First-principles data

At the SevenNet-0 (machine-learned potential) level, HfWTi2O8 [Pm] shows a cell volume V (12 atoms) of 139.5 Å³ and a volume per atom of 11.62 Å³. At the r2SCAN+U level, α-KMo₂O₂(PO₄)(P₂O₇) shows a unit-cell volume (Z = 4) of 1085 Å³. According to DFT (PBEsol), Zr₂CO [Pmma] has a volume of the unit cell (Z = 2) of 97.90 Å³ and a volume per atom of 12.24 Å³. At the DFT (PBEsol) level, SrScPd₂Al [I-4m2] shows a volume of the conventional unit cell (Z = 2) of 211.7 Å³. According to DFT (PBEsol), In5N2P3 [Imm2] has a unit cell volume (20 atoms) of 416.9 Å³. At the r2SCAN+SOC level, Ti₃Cu [Pm-3n] shows a cell volume V of 122.8 Å³ and a number of formula units Z of 2. According to DFT (PBEsol), AcIn₃ [Pm-3m] has a volume of the unit cell (4 atoms) of 113.2 Å³. At the DFT (r2SCAN) level, HfTiNi₂Sn₂ [Pmn2₁] shows a conventional cell volume of 215.5 Å³ and a number of formula units Z of 2. According to DFT (PBE), GaAl6BAs8 [P-42m] has a conventional cell volume (Z = 1) of 355.8 Å³ and a volume per atom of 22.24 Å³. At the DFT (r2SCAN) level, Pb₅Se₃Te₂ [R-3m] shows a cell volume (hexagonal axes) of 945.9 Å³ and a number of formula units Z of 3. According to DFT (r2SCAN), V₄MnB₂P [I4/mcm] has a volume of the unit cell (Z = 4) of 337.3 Å³ and a volume per atom of 10.54 Å³. According to DFT (r2SCAN), AlP₂O₆F [C2/c] has a volume of the conventional unit cell (Z = 4) of 494.4 Å³. At the DFT (r2SCAN) level, AlB [R3m] shows a cell volume V (hexagonal axes, Z = 6) of 133.2 Å³. According to hybrid DFT (HSE06), La₂MgO₄ [Cmce] has a conventional cell volume (Z = 4) of 383.3 Å³. At the r2SCAN+rVV10 level, 2H-TaS2 [P63/mmc] shows a volume of the unit cell (6 atoms) of 117.0 Å³ and a volume per atom of 19.50 Å³. At the DFT-LDA level, Pb3Sn2Se5 [C2/m] shows a unit-cell volume (Z = 2) of 529.5 Å³. At the r2SCANh level, TaCu3Po4 [P-43m] shows a unit cell volume (8 atoms) of 227.7 Å³ and a volume per atom of 28.46 Å³. According to DFT (PBEsol), Cu₂HgGeTe₄ [Fmm2] has a cell volume of 896.9 Å³ and a number of atoms in the cell of 32. At the HISS level, LiY₄Zn₂Al [R-3m] shows a cell volume V (hexagonal axes, 24 atoms) of 572.0 Å³ and a volume per atom of 23.83 Å³. At the PBE+U level, MgFeV2O6 [P1] shows a unit cell volume of 104.6 Å³, a number of formula units Z of 1 and a volume per atom of 10.46 Å³. According to hybrid DFT (HSE06), epsilon-Co₃N (remark: doubtful) has a unit-cell volume (8 atoms) of 89.23 Å³. At the HSE06+D3 level, SiSeS [P2/m] shows a cell volume V (6 atoms) of 120.1 Å³. At the DFT (r2SCAN) level, Fe₂Ir₃Zn [P4/mmm] shows a unit cell volume of 81.54 Å³ and a number of atoms in the cell of 6. At the rigid-ion Morse (force field) level, BaSrZrSnO6 [F-43m] shows a cell volume V (40 atoms) of 566.5 Å³ and a volume per atom of 14.16 Å³.